{"compound": "NbMoCu3Al3", "space_group": "Pm", "method": "DFT-PBE", "conventional cell volume (Z = 2) [Å³]": 232.8}
{"compound": "monoclinic Mn₂Fe₃Co₂", "space_group": "Cm", "method": "DFT-r2SCAN", "remark": "doubtful", "conventional cell volume (14 atoms) [Å³]": 170.7, "volume per atom [Å³]": 12.19}
{"compound": "hexagonal Ti₅Ge₃", "space_group": "P6₃/mcm", "method": "MACE-MPA-0 (machine-learned potential)", "conventional cell volume (Z = 2) [Å³]": 260.0}
{"compound": "hexagonal Zr₃IrAl₃Si₂", "space_group": "P6̄2m", "method": "DFT-r2SCAN", "conventional cell volume [Å³]": 152.1, "number of atoms in the cell": 9, "volume per atom [Å³]": 16.90}
{"compound": "In2AlAs3", "space_group": "Pm", "method": "MACE-MPA-0 (machine-learned potential)", "conventional cell volume [Å³]": 328.5, "number of formula units Z": 2, "volume per atom [Å³]": 27.38}
{"compound": "rhombohedral Hg₅S₂Se₂Te", "space_group": "R3m", "method": "RPBE", "conventional cell volume (hexagonal axes) [Å³]": 970.2, "number of formula units Z": 3}
{"compound": "hexagonal TiMoInC", "space_group": "P6̄m2", "method": "BLYP", "conventional cell volume [Å³]": 124.5, "number of formula units Z": 2}
{"compound": "triclinic Ag₂Ni₃Mn₃FePt(AsO₄)₂(PO₄)₄", "space_group": "P1", "method": "r2SCAN+U", "conventional cell volume (Z = 1) [Å³]": 463.2}
{"compound": "triclinic Ta₂Ru₃RhB₄", "space_group": "P1", "method": "DFT-r2SCAN", "conventional cell volume [Å³]": 112.3, "number of formula units Z": 1}
{"compound": "cubic MgY₃O", "space_group": "Pm3̄m", "method": "DFT-HSE06", "conventional cell volume (5 atoms) [Å³]": 112.7}
{"compound": "Cd6SSe3Te2", "space_group": "P3m1", "method": "PET-OMat-S+D3(BJ) (machine-learned potential)", "conventional cell volume [Å³]": 360.2, "number of formula units Z": 1}
{"compound": "ScIrCoIn", "space_group": "F-43m", "method": "DFT-HSE06", "conventional cell volume [Å³]": 250.5, "number of formula units Z": 4, "volume per atom [Å³]": 15.66}
{"compound": "Cu(BF4)F", "space_group": "P4/n", "method": "r2SCAN+U", "conventional cell volume [Å³]": 151.6, "number of atoms in the cell": 14}
{"compound": "tetragonal CsRu₄Ge₃", "space_group": "P4/mmm", "method": "r2SCAN+rVV10", "conventional cell volume [Å³]": 173.6, "number of formula units Z": 1}
{"compound": "orthorhombic ZrTiSiGe", "space_group": "Pmm2", "method": "DFT-r2SCAN", "conventional cell volume [Å³]": 137.3, "number of formula units Z": 2, "volume per atom [Å³]": 17.16}
{"compound": "tetragonal Ti₃WIn₂", "space_group": "P4/mmm", "method": "r2SCAN-L", "conventional cell volume (6 atoms) [Å³]": 108.5}